When the (110) face of Nb4RhPt3 [P4/mmm, tetragonal] (9.9-Å-thick slab) is calculated with rev-vdW-DF2 (remark: doubtful: it includes the strain energy of another functional's geometry), the surface energy is 2.75 J/m2.
We ran r2SCAN+U on the (11-23) face of La2MgMnO6 [R-3, rhombohedral] and found that its surface energy is 1.58 J/m2.
When the (111) surface of LaNb2O6 [Pmma] is calculated with DFT-r2SCAN (remark: perhaps lowered by a distortion), the surface energy is 0.98 J/m2.
We ran DFT-r2SCAN on the (100) face of LaCoAs2 [P4/nmm, tetragonal] and found that its surface energy is 1.02 J/m2.
We ran DFT-r2SCAN on the (210) surface of OsSi [Pm-3m] and found that its surface energy is 2.24 J/m2.
We ran r2SCAN+rVV10 on the (001) face of CoAsTe [Pbca, orthorhombic] (without spin polarization) and found that its surface energy is 0.82 J/m2.
We ran DFT-r2SCAN on the (310) face of TmMn6Al6 [Imm2, orthorhombic] and found that its surface energy is 1.73 J/m2.
When the (01-12) surface of Li2SrZn2Si2 [R-3m] is calculated with DFT-r2SCAN, the surface energy is 0.60 J/m2.
When the (0001) face of Ag3Zn3Al [P6_3/m, hexagonal] (11.1-Å-thick slab) is calculated with DFT-PBEsol, the surface energy is 0.98 J/m2.
When the (001) face of NaRh2H7 [Cmmm, orthorhombic] is calculated with DFT-r2SCAN, the surface energy is 0.69 J/m2.
When the (11-20) face of hexagonal PtPb is calculated with DFT-r2SCAN, the surface energy is 0.81 J/m2.
We ran DFT-r2SCAN on the (110) surface of TaW3 [Fm-3m] and found that its surface energy is 3.38 J/m2.